Computed values

r2SCAN with HSE06 band edges run on MgLi2Br4 (#65), Sc at the Mg position (ScMg) finished: transition level above valence band (+1/0) = 4.09 eV, transition level below conduction band (+1/0) = 1.71 eV
DD-RSH-CAM run on BiLaOSe2 (#129), O vacancy (VO) (remark: further charges may be stable; By its imaginary polar vibration the perfect crystal would distort at 0 K, and these numbers are for the undistorted form) finished: transition level above valence band (+2/+1) = 0.92 eV, transition level below conduction band (+2/+1) = 0.00 eV, transition level above valence band (+1/0) = 0.92 eV, transition level below conduction band (+1/0) = 0.00 eV
HSE06 run on gallium monoarsenide, Ga–vacancy defect pair (GaAs–VAs) (remark: Ga_As–v_As can rearrange into a lower defect) finished: transition level above valence band (+2/+1) = 0.01 eV, transition level below conduction band (+2/+1) = 1.34 eV, transition level above valence band (+1/0) = 0.46 eV, transition level below conduction band (+1/0) = 0.89 eV, transition level above valence band (0/-1) = 0.54 eV, transition level below conduction band (0/-1) = 0.81 eV
HSE06 run on Al25Hf12.5O62.5 glass, Ti at the Hf position (TiHf), averaged over sites (remark: this method failed its lab check; a learned potential made the glass; the carrier often lies away from the defect) finished: transition level above valence band (+1/0) = 1.01 eV, transition level below conduction band (+1/0) = 4.72 eV
HSE06 run on ZnCd2S3 (#44), Al at the Zn position (AlZn) finished: transition level above valence band (+1/0) = 2.34 eV, transition level below conduction band (+1/0) = 0.03 eV
HSE06 run on monoclinic zirconium(IV) oxide, O vacancy (VO) finished: transition level above valence band (+2/+1) = 3.66 eV, transition level below conduction band (+2/+1) = 1.55 eV, transition level above valence band (+1/0) = 4.03 eV, transition level below conduction band (+1/0) = 1.18 eV, transition level above valence band (0/-1) = 4.97 eV, transition level below conduction band (0/-1) = 0.24 eV
r2SCAN with HSE06 band edges run on In2Cu2TeS3 (#5), H in an interstitial position (H_i) (remark: further charges may be stable) finished: transition level above valence band (+1/-1) = 0.91 eV, transition level below conduction band (+1/-1) = 0.13 eV
HSE06 run on zincblende gallium mononitride (#216), S at the N position (SN) (remark: further charges may be stable) finished: transition level above valence band (+1/0) = 2.98 eV, transition level below conduction band (+1/0) = 0.03 eV [experiment: GaN (P63mc): defect level below the conduction band = 48 meV (for S, donor, ion-implanted)]
HSE06 run on low quartz (silicon(IV) oxide), C–P defect pair (CO–PSi) (remark: C_O–P_Si(-1) is lower with its parts further apart; C_O–P_Si(-3) has rearranged away from the named sites; the host may rearrange around C_O–P_Si(-3); C_O–P_Si(-3) may not be converged; at or just beyond a band edge in HSE06) finished: transition level above valence band (-1/-3) = 7.87 eV
HSE06 run on Ga8SbAs7 (F-43m), Si on Ga's site, site 16e at 0.13 0.13 0.13 finished: transition level above valence band (+1/0) = 0.91 eV, transition level below conduction band (+1/0) = 0.00 eV
HSE06 run on LaSiBO5 stillwellite (#144), Si-on-B antisite (SiB) finished: transition level above valence band (+1/-1) = 5.13 eV, transition level below conduction band (+1/-1) = 2.04 eV
HSE06 run on amorphous Al2O3, Eu on Al's site, mean over sites (remark: this method failed its lab check; a learned potential made the glass) finished: transition level above valence band (0/-1) = 3.78 eV, transition level below conduction band (0/-1) = 1.68 eV